First-principles data

* orthorhombic At (astatine) (Cmce), 2D sheet, 2-layer-thick film: rVV10 cleavage energy 0.3 J/m²
* hexagonal TiS<sub>2</sub> (titanium disulfide) (P6<sub>3</sub>mc), 2D sheet, 5-layer-thick film: rVV10 cleavage energy 0.4 J/m²
* triclinic ZnAs<sub>2</sub>F<sub>12</sub> (P-1), 2D sheet, 2-layer-thick film: HSE06+D3 cleavage energy 0.1 J/m²
* trigonal MnTe<sub>2</sub> (manganese ditelluride) (P-3m1), 2D sheet, 1L: rVV10 cleavage energy 0.5 J/m²
* hexagonal SnZnS<sub>2</sub> (P6<sub>3</sub>mc), 2D sheet, 3-layer-thick film: r²SCAN+rVV10 cleavage energy 1.1 J/m²
* ZrSnTe4 (Cmc21), sheet, 2 layers: PET-MAD-S 1.6+D3(BJ) (machine-learned potential) cleavage energy 0.4 J/m²
* rhombohedral Ag<sub>2</sub>MoBr<sub>6</sub> (R-3), 2D sheet, 1L: rVV10 cleavage energy 0.3 J/m²
* rhombohedral Li<sub>2</sub>TeI<sub>6</sub> (R-3), 2D sheet, 2-layer-thick film: PET-MAD-S 1.6+D3(BJ) (machine-learned potential) cleavage energy 0.2 J/m²
* rhombohedral Sn<sub>3</sub>S<sub>4</sub>Se<sub>2</sub> (R3), 2D sheet, 3-layer-thick film: rVV10 cleavage energy 0.4 J/m²
* AlSCl (P3m1), sheet, 2 layers: r²SCAN+D3(BJ) cleavage energy 0.3 J/m²
* rhombohedral SbSeCl (R-3m), 2D sheet, 2-layer-thick film: HSE06+D3 cleavage energy 0.2 J/m²
* 2H-TaS2 (P63/mmc), sheet, 4 layers: r²SCAN+D3(BJ) cleavage energy 0.5 J/m²
* monoclinic SnPt<sub>3</sub>S<sub>2</sub>Se<sub>6</sub> (Pm), 2D sheet, 1L: HSE06+D3 cleavage energy 0.3 J/m²
* monoclinic SbSe<sub>2</sub> (C2/m), 2D sheet, 1L: r²SCAN+D3(BJ) cleavage energy 0.4 J/m²
* rhombohedral Zr<sub>2</sub>TaSe<sub>6</sub> (R-3), 2D sheet, 1L: rVV10 cleavage energy 0.4 J/m²
* rhombohedral ZrSHCl (R3m), 2D sheet, 1L: HSE06+D3 cleavage energy 0.3 J/m²